{"compound": "Ba₄PoSeI₂", "space_group": "#10", "method": "HSE06", "calculated band gap with SOC [eV]": 0.00}
{"compound": "BaCdCu₂Zn intermetallic", "space_group": "#22", "method": "PBEsol", "calculated band-gap energy [eV]": 0.00}
{"compound": "Ru₃CuAl₄ intermetallic", "space_group": "#47", "method": "r2SCAN", "imaginary part of the interband dielectric function at 0.5 eV": 26, "imaginary part of the interband dielectric function at 0.75 eV": 23, "imaginary part of the interband dielectric function at 1 eV": 21, "imaginary part of the interband dielectric function at 1.25 eV": 21, "imaginary part of the interband dielectric function at 1.5 eV": 17, "imaginary part of the interband dielectric function at 2 eV": 18}
{"compound": "R-3m CsICl2(10-11) on P42/mnm SnO2(100)", "method": "r2SCAN+rVV10 with HSE06 band edges", "valence band offset (film relative to the substrate) [eV]": 1.92, "conduction band offset (film relative to the substrate) [eV]": 2.27}